{"compound": "alpha-tin monotelluride", "method": "r2SCAN+rVV10", "net magnetization [μB/atom]": 0.00}
{"compound": "AlGe", "space_group": "Cmc2_1", "method": "r²SCAN", "number of 3p electrons per aluminum atom in filled states": 1.8, "centre of gravity of the occupied Al 3p states with respect to the Fermi energy [eV]": -4.03, "number of 4s electrons per germanium atom in filled states": 1.3, "centre of gravity of the occupied Ge 4s states with respect to the Fermi energy [eV]": -8.40, "number of 4p electrons per germanium atom in filled states": 2.9, "centre of gravity of the occupied Ge 4p states with respect to the Fermi energy [eV]": -2.74}
{"compound": "AlSr3O4F", "space_group": "I4/mcm", "method": "r²SCAN", "temperature derivative of the valence band maximum energy at 300 K without thermal expansion [meV/K]": 0.20, "zero-point renormalization of the valence band maximum at fixed lattice parameters [meV]": 318, "phonon-induced shift of the valence band top at T = 300 K in a fixed cell [meV]": 304}
{"compound": "Bi5AuBa2", "space_group": "I4mm", "method": "r2SCAN+rVV10", "formation energy per atom [eV/atom]": -0.53}
{"compound": "SnTmKCl6", "space_group": "P312", "method": "r2SCAN+rVV10", "principal component of the electric field gradient at the chlorine site [×10²¹ V/m²]": -5.03, "asymmetry parameter of the electric field gradient at Cl": 0.57, "magnitude of CQ(Cl) [MHz]": 9.93, "highest nuclear quadrupole resonance frequency of chlorine [MHz]": 5.23}
{"compound": "Ca3ScZr2As6", "space_group": "C2/m", "method": "r²SCAN", "bare conduction-electron plasma energy Ep [eV]": 2.70, "lowest principal unscreened plasma frequency [eV]": 2.11, "energy of the lowest plasmon mode [eV]": 16.41, "αs (opaque sample) [%]": 60, "luminous transmittance of a 10 nm thick film [%]": 41, "hyperbolic bandwidth [eV]": 0.00}
{"compound": "struvite-type TlMgPO4·6H2O", "method": "r2SCAN+rVV10", "formation energy per atom [eV/atom]": -1.47}
{"compound": "MoNb4Ta", "space_group": "Cmmm", "method": "GGA-PBEsol", "volume per atom [Å^3/atom]": 17.1}
{"compound": "Na3LaEr2Te6", "space_group": "C2/m", "method": "r2SCAN+rVV10", "mean Bader effective charge QB of Na [e]": 0.85, "mean Bader effective charge QB of La [e]": 1.74, "mean Bader effective charge QB of Er [e]": 1.81, "mean Bader effective charge QB of Te [e]": -1.32}
{"compound": "RbAu3Se2", "space_group": "P-3m1", "method": "r2SCAN+rVV10", "bulk modulus K [GPa]": 21}
{"compound": "amorphous aluminum-silicon-oxygen (25 at.% Al, 12.5 at.% Si and 62.5 at.% O)", "system": "hafnium incorporated on the aluminum site (Hf_Al), mean over sites", "method": "HSE06", "remark": "this method missed its lab check; a learned potential made the glass; HSE06 spreads holes too much in silica; only 2 of 6 sites gave a value", "vertical transition level (+1 → 0) relative to the valence band maximum [eV]": 5.39, "vertical CTL (+1 → 0) depth from the CBM [eV]": 0.28}
{"compound": "FeCaF5", "space_group": "C2/c", "experimental value": "FeCaF5 (P21/c): Curie-Weiss temperature = -202 K (powder, magnetic susceptibility)", "method": "r2SCAN+U", "T_MFA [K]": 146, "Curie-Weiss temperature θCW [K]": -151, "magnon bandwidth W [meV]": 15, "maximum magnon velocity [km/s]": 8.7}
{"compound": "CuGe2Se4", "space_group": "P-42m", "method": "r2SCAN+rVV10", "interband ε2 at 3 eV": 4.9, "interband ε2 at 5 eV": 9.9}
{"compound": "sodium metagermanate", "space_group": "Cmc2_1", "method": "r²SCAN", "specific heat capacity at constant volume cV (T = 298 K) [kJ/(kg K)]": 0.705}
{"compound": "BEL", "space_group": "C2/c", "system": "(111) surface plane", "method": "r²SCAN", "surface energy [J m-2]": 1.17}
{"compound": "TiCa2O3F2", "space_group": "P4/nmm", "system": "on the lattice of Sr2TiO3F2", "method": "r²SCAN", "electron effective mass m* [m_0]": 0.94}